r2SCAN meta-GGA predicts that CaIr4B4 [P42/n] has a bulk modulus of 236 GPa.
r2SCAN meta-GGA predicts that MgN₂Ti [#166] has a bulk modulus of 218 GPa.
r2SCAN meta-GGA predicts that Ga₅HfPd [#123] has a bulk modulus of 108 GPa.
r2SCAN meta-GGA gives Au₄TaZn₅ [#123] a bulk modulus of 144 GPa.
r2SCAN meta-GGA gives Ba₆Ga₃O [#4] a bulk modulus of 16 GPa.
r2SCAN meta-GGA gives AuCo₄Sc₅ [#123] a bulk modulus of 103 GPa.
PET-OMat-S (machine-learned potential) gives Fe₄Ga₄HfIr₄Ti₂Zr [#121] a bulk modulus of 195 GPa.
r2SCAN meta-GGA gives Ti2NiIrCu2Ga2 [P-4m2] a bulk modulus of 180 GPa.
r2SCAN meta-GGA gives La2Ag2Sn [Immm] a bulk modulus of 65 GPa.
r2SCAN meta-GGA predicts that BaSn₂ [#164] has a bulk modulus of 37 GPa.
r2SCAN meta-GGA gives lanthanum orthotantalate [#15] a bulk modulus of 136 GPa.
DFT (PBEsol) predicts that Al3Ga2Sb2As3 [Cm] has a bulk modulus of 63 GPa.
HSE06+D3(BJ) predicts that LaSc2H3At6 [Cm] has a bulk modulus of 34 GPa.
r2SCAN meta-GGA predicts that Cu₄MnSe₄ [#121] has a bulk modulus of 68 GPa.
r2SCAN meta-GGA gives lithium calcium orthophosphate [#159] a bulk modulus of 46 GPa.
r2SCAN meta-GGA predicts that Cu₄MgY [#216] has a bulk modulus of 103 GPa.
DFT (PBEsol) predicts that AlCoCu₂ [#47] has a bulk modulus of 179 GPa.
r2SCAN meta-GGA predicts that HfO₅Y₂ [#63] has a bulk modulus of 153 GPa.
SevenNet-0 (machine-learned potential) predicts that GeRu₂Si [#4] has a bulk modulus of 95 GPa.
r2SCAN meta-GGA gives HoFe3Zn2 [P6/mmm] a bulk modulus of 104 GPa.
r2SCAN meta-GGA predicts that LaMn₄Si₄Y [#123] has a bulk modulus of 89 GPa.
SevenNet-l3i5 (machine-learned potential) predicts that CdGa₂N₂O₄Zn₃ [#1] has a bulk modulus of 132 GPa.
r2SCAN+rVV10 predicts that Rb₂S₄TiZn [#70] has a bulk modulus of 22 GPa.
r2SCAN meta-GGA gives Ti4NbIn3 [I4/mmm] a bulk modulus of 117 GPa.